Computed values

[r2SCAN meta-GGA] ThPt2Ge2 (P4/nmm): volume of the conventional unit cell (10 atoms) = 190.5 Å³, volume per atom = 19.05 Å³
[r2SCANh] orthorhombic Bi2SiO5 (Cmc2_1, orthorhombic): volume of the unit cell = 443.8 Å³, number of atoms in the cell = 32
[PBE+U] Ti2CaSrO6 (P4/mmm, tetragonal): unit-cell volume (10 atoms) = 121.7 Å³
[GGA-PBEsol] WGe (P2_13, cubic): unit cell volume = 121.4 Å³, number of formula units Z = 4
[r2SCAN+U+rVV10] MnHCl3 (P-1, triclinic): unit-cell volume = 206.9 Å³, number of atoms in the cell = 10
[DFT-LDA] SrAlBr6 (Fm-3m): conventional cell volume = 1236 Å³, number of formula units Z = 4
[rVV10] Sn2HfSe6 (R-3, rhombohedral) (remark: doubtful: it relaxed to a cell whose proportions differ from the given one's by over 8%): unit cell volume (hexagonal axes, Z = 3) = 727.0 Å³
[r2SCAN meta-GGA] Zn3Zr (Pmmn, orthorhombic): cell volume V (Z = 2) = 129.7 Å³
[r2SCAN meta-GGA] YO(OH) (P21/m): volume of the conventional unit cell (8 atoms) = 88.32 Å³
[GGA-PBEsol] ZnCdCaSi2 (I-4m2, tetragonal): volume of the unit cell = 193.1 Å³, number of atoms in the cell = 10, volume per atom = 19.31 Å³
[GGA-PBE] Al5P3N2 (R3m, rhombohedral): unit cell volume (hexagonal axes) = 493.8 Å³, number of atoms in the cell = 30, volume per atom = 16.46 Å³
[GGA-PBEsol] Sc2InN3 (P-3m1): unit cell volume (Z = 1) = 69.57 Å³
[PET-OMat-S (machine-learned potential)] Cd2PF (R-3m, rhombohedral) (remark: doubtful: it relaxed to a cell whose proportions differ from the given one's by over 8%): volume of the conventional unit cell (hexagonal axes, Z = 3) = 230.6 Å³
[GFN1-xTB (tight binding)] GaInN2 (Pmn2_1, orthorhombic): unit cell volume = 119.2 Å³, number of formula units Z = 2
[MACE-MPA-0 (machine-learned potential)] Nb2CaPbO6 (P4/mmm, tetragonal): conventional cell volume (10 atoms) = 134.8 Å³
[DFT-LDA] TiZnY2O6 (R-3, rhombohedral): unit-cell volume (hexagonal axes, 30 atoms) = 333.5 Å³
[DFT-LDA] Hg2Zn2SeTe3 (Pm, monoclinic): conventional cell volume = 232.6 Å³, number of atoms in the cell = 8
[r2SCAN meta-GGA] LiPd2Cd (Fm-3m): conventional cell volume = 246.7 Å³, number of atoms in the cell = 16
[optB88-vdW] GeSn7 (P-43m): cell volume V (8 atoms) = 279.5 Å³, volume per atom = 34.94 Å³
[DFT-LDA] Rh3Ge4 (I4_1/a, tetragonal): cell volume = 430.1 Å³, number of atoms in the cell = 28
[PET-OMAD-S (machine-learned potential)] TaZr2C2N (P-3m1, trigonal): volume of the unit cell (Z = 1) = 70.55 Å³, volume per atom = 11.76 Å³
[r2SCAN meta-GGA] CuTi2S4 (Pm): cell volume = 126.4 Å³, number of formula units Z = 1, volume per atom = 18.06 Å³
[GGA-PBEsol] Al3NiAg2 (P4/mmm, tetragonal): unit cell volume (Z = 1) = 86.82 Å³
[PET-OMat-S (machine-learned potential)] V5TaSiC3 (P3m1): volume of the conventional unit cell = 120.8 Å³, number of formula units Z = 1
[GGA-PBEsol] CoRh3Ru4 (Pm, monoclinic): volume of the unit cell = 104.6 Å³, number of formula units Z = 1
[DFT-LDA] AlCoMnNb (F-43m, cubic): unit cell volume (16 atoms) = 198.3 Å³
[r2SCAN meta-GGA] CaO2 (Cmcm): unit cell volume (Z = 4) = 167.7 Å³
[PET-OMat-S+D3(BJ) (machine-learned potential)] ZnLaGeI (R-3m, rhombohedral): conventional cell volume (hexagonal axes, Z = 6) = 683.9 Å³
[PET-MAD-S 1.6 (machine-learned potential)] Cu4SbAs (P4mm): unit-cell volume = 90.63 Å³, number of atoms in the cell = 6
[r2SCAN meta-GGA] Ag2YIO6 (R-3, rhombohedral): unit cell volume (hexagonal axes) = 390.3 Å³, number of atoms in the cell = 30, volume per atom = 13.01 Å³
[MACE-MPA-0 (machine-learned potential)] Sn2PbSi5 (Cm): volume of the conventional unit cell = 415.9 Å³, number of atoms in the cell = 16
[r2SCAN+SOC] IrV5 (Cmmm, orthorhombic): unit cell volume (Z = 2) = 158.9 Å³